According to DFT (r2SCAN), Ba<sub>2</sub>AcPaN<sub>4</sub> in P2/m has an imaginary part of the interband dielectric function at 3 eV of 3.6 and an imaginary part of the interband dielectric function at 5 eV of 5.4.
According to DFT (r2SCAN), CsRbAu<sub>2</sub>Hg<sub>2</sub> in P-3m1 has an imaginary part of the interband dielectric function at 0.5 eV of 11, an imaginary part of the interband dielectric function at 0.75 eV of 2.7, an imaginary part of the interband dielectric function at 1 eV of 1.4, an imaginary part of the interband dielectric function at 1.25 eV of 0.95, an imaginary part of the interband dielectric function at 1.5 eV of 0.89 and an imaginary part of the interband dielectric function at 2 eV of 2.6.